At the r²SCAN level, AuAg3 (Cmcm) shows a volume of the unit cell of 278.7 Å³, a number of atoms in the cell of 16 and a volume per atom of 17.42 Å³. At the MS-PBEl level, Hf$_4$AuZnN$_2$ (P$\bar{6}$m2) shows a volume of the unit cell (8 atoms) of 124.4 Å³. At the MACE-MPA-0+D3(BJ) (machine-learned potential) level, BAlP2 (P3m1) shows a volume of the unit cell (4 atoms) of 60.99 Å³ and a volume per atom of 15.25 Å³. According to revPBE0, Rb$_2$TeCl$_2$Br$_4$ (I4/m) has a volume of the conventional unit cell of 691.4 Å³ and a number of atoms in the cell of 18. At the r²SCAN level, Sc3GaO6 (Ia-3) shows a cell volume (80 atoms) of 912.8 Å³. According to r2SCAN+rVV10, Ba$_2$(CN$_2$)ICl (Cm) has a cell volume (Z = 2) of 399.1 Å³ and a volume per atom of 28.51 Å³. At the r²SCAN level, Pt$_2$Si$_3$ (P6$_3$/mmc) shows a cell volume V (10 atoms) of 159.0 Å³. At the r²SCAN level, La$_2$Cu$_{15}$Al$_2$ (R$\bar{3}$m) shows a unit cell volume (hexagonal axes) of 817.4 Å³ and a number of atoms in the cell of 57. According to GGA-PBEsol, MgTaPdAu (P4mm) has a cell volume (Z = 1) of 65.26 Å³. According to MS1, GaAl$_2$N$_2$P (I$\bar{4}$m2) has a unit cell volume of 164.1 Å³, a number of formula units Z of 2 and a volume per atom of 13.67 Å³. According to MACE-MPA-0 (machine-learned potential), Fe$_2$Pd$_8$Pt (C2/m) has a conventional cell volume (22 atoms) of 328.6 Å³. According to PBE+D3(BJ), Ta$_4$WS$_8$ (P$\bar{3}$m1) has a cell volume V (13 atoms) of 223.2 Å³ and a volume per atom of 17.17 Å³. According to r²SCAN, NaMgZnBeScSe$_5$ (R3m) has a cell volume (hexagonal axes) of 675.0 Å³, a number of formula units Z of 3 and a volume per atom of 22.50 Å³. According to GGA-PBEsol, Ti$_2$TaNb$_3$ (Cmmm) has a unit cell volume of 205.5 Å³ and a number of formula units Z of 2. At the GGA-PBE level, cubic double perovskite Ba$_2$ScOsO$_6$ shows a unit cell volume of 552.4 Å³, a number of atoms in the cell of 40 and a volume per atom of 13.81 Å³. At the r²SCAN level, Hf2Ti3VN6 (Cm) shows a cell volume V (Z = 2) of 244.6 Å³. According to PET-MAD-S 1.6 (machine-learned potential), PdSiF$_6$ (R$\bar{3}$m) has a unit-cell volume (hexagonal axes, 24 atoms) of 545.7 Å³. At the DFT-LDA level, Y$_2$GaAl (Fm$\bar{3}$m) shows a volume of the unit cell of 345.9 Å³, a number of formula units Z of 4 and a volume per atom of 21.62 Å³. At the r2SCAN+D3(BJ) level, Hf$_2$PtSe$_2$S$_2$Te$_2$ (Cm) shows a conventional cell volume of 446.1 Å³ and a number of formula units Z of 2. According to optB88-vdW, Ti$_4$NbVSi$_4$ (P4/m) has a conventional cell volume (Z = 1) of 150.8 Å³. According to r²SCAN, GaPO$_4$ (P2$_1$) has a unit cell volume of 180.1 Å³, a number of formula units Z of 2 and a volume per atom of 15.01 Å³. According to GGA-PBEsol, MgZrTa (Cmme) has a unit cell volume (Z = 4) of 243.8 Å³. According to r2SCAN+rVV10, MgMnBr$_6$ (R$\bar{3}$) has a cell volume (hexagonal axes) of 613.0 Å³ and a number of atoms in the cell of 24. According to PBE+D3, In$_2$Al$_3$AsSb$_4$ (Imm2) has a unit cell volume (20 atoms) of 613.4 Å³.